Compound, Symmetry, Method, Phonon-induced electrical resistivity parallel to the basal plane at room temperature [μΩ·cm], Phonon-induced electrical resistivity in the c direction at room temperature [μΩ·cm], Electron-phonon coupling constant λ, Electron mean free path λ (300 K) [nm]
intermetallic MoRu3, "P6_3/mmc, hexagonal", r²SCAN, 29.80, 15.27, 0.783, 3.701